Simulation summary

1T-SnSSe by r2SCAN+rVV10 (remark: doubtful) -> hole eff. mass (directional harmonic avg.) 0.669 mₑ
hexagonal Ni₂SrSi (P6₃/mmc, No. 194) by r²SCAN -> crystal density 5.29 g/cm3, decomposition energy (negative if stable) 13 meV per atom, cohesive energy (E_coh) 4.44 eV atom⁻¹, DOS at E_F 0.53 per eV per atom
hexagonal OsRe₃N (P-6m2, No. 187) by r²SCAN -> crystal density 20.14 g/cm3, decomposition energy (negative if stable) 27 meV per atom, cohesive energy (E_coh) 7.18 eV atom⁻¹, DOS at E_F 0.43 per eV per atom
BiIn2 (Fm-3m) by MS2 -> volume per atom 33.1 Å³/atom
ScAuAl (P63mc) by PBEsol -> ΔE_f -0.77 eV atom⁻¹
orthorhombic NbWC₂ (Pmm2, No. 25) by PBEsol -> volume per atom 10.8 Å³/atom
monoclinic ordered Ga₀.₅Al₀.₅N (Cm, No. 8), (100)-plane biaxial strain: -1.2% by HSE06@PBE -> computed E_gap 4.22 eV
tetragonal ordered In₀.₅Ga₀.₅N (P-4m2, No. 115) by PBEsol -> wavenumber of the lowest-lying optical phonon at the Brillouin zone centre (negative if imaginary) 145.7 cm-1